Computed values

Within LDA, InTlSe2 [I4/mcm] is found to have a unit cell volume of 395.6 Å³ and a number of atoms in the cell of 16. Within HSE, MgSn2Se3 [C2/c] is found to have a volume of the conventional unit cell of 606.7 Å³ and a number of atoms in the cell of 24. Within r2SCAN+U, CaVSiO4F [C2/c] is found to have a unit cell volume (Z = 4) of 375.0 Å³ and a volume per atom of 11.72 Å³. Within r2SCAN+rVV10, CaO is found to have a cell volume V (Z = 4) of 110.2 Å³ and a volume per atom of 13.78 Å³.